Simulation summary

Y<sub>5</sub>Bi<sub>4</sub>Te (yttrium bismuth telluride) (No. 87) by r2SCAN+rVV10 => normalized first moment of the occupied Te 5s projected density of states about E<sub>F</sub> -12.63 eV, occupation n_5p per Te atom 4.6, normalized first moment of the occupied Te 5p projected density of states about E<sub>F</sub> -4.31 eV
LaCo<sub>2</sub>GaC (lanthanum cobalt gallium carbide) (No. 63) by r2SCAN => normalized first moment of the occupied Ga 4s projected density of states about E<sub>F</sub> -6.72 eV, occupation n_4p per Ga atom 2.4, normalized first moment of the occupied Ga 4p projected density of states about E<sub>F</sub> -2.58 eV, occupation n_2p per C atom 3.2, normalized first moment of the occupied C 2p projected density of states about E<sub>F</sub> -3.66 eV